{"compound": "tetragonal YbBi2O4Br", "space_group": "P4/mmm", "method": "DFT-r2SCAN", "formation enthalpy [eV atom⁻¹]": -2.04}